First-principles data

Within r²SCAN + spin-orbit coupling, holes in ZrCuSiAs-type LaZnAsO in P4/nmm (remark: The undoped crystal's own electrons and holes change the coefficient by 10 μV/K or more up to 10¹⁸ per cm³ at 900 K, and the second set's often at heavier doping and lower temperature too. Those values hang on the gap, and on giving electrons and holes the same relaxation time. r2SCAN usually makes a gap too narrow. HSE06 gives these bands a gap of 1.21 eV) is found to have a Seebeck coefficient (1e+18 cm⁻³ doping, 300 K) of 453 μV/K, a Seebeck coefficient (1e+19 cm⁻³ doping, 300 K) of 267 μV/K, a Seebeck coefficient (1e+20 cm⁻³ doping, 300 K) of 132 μV/K and a Seebeck coefficient (1e+21 cm⁻³ doping, 300 K) of 44 μV/K.

C12H12N10NiO4S2 in P-1 was studied in r²SCAN+rVV10, where its mean Bader atomic volume of nickel equals 8.8 Å³, its mean Bader atomic volume of carbon equals 8.5 Å³, its mean Bader atomic volume of oxygen equals 17.1 Å³, its mean Bader atomic volume of nitrogen equals 14.2 Å³, its mean Bader atomic volume of hydrogen equals 3.9 Å³ and its mean Bader atomic volume of sulfur equals 31.8 Å³.

LaPd5Sb2 in Immm was studied in r²SCAN, where its Drude plasma frequency equals 3.35 eV, its Fermi-surface rms average of vF equals 3.87 ×10⁵ m/s, its λ × ρ0 equals 18.3 ×10⁻¹⁶ Ω m², its min. plasma freq. equals 2.91 eV, its ωp,max equals 3.97 eV and its ρ × λ (best axis) equals 13.1 ×10⁻¹⁶ Ω m².

Within r²SCAN, Hf2RhPt3 in P4mm (on the lattice of Hf2RhAu3) is found to have a softest optical mode frequency at q = 0 (negative if unstable) of 49.66 1/cm.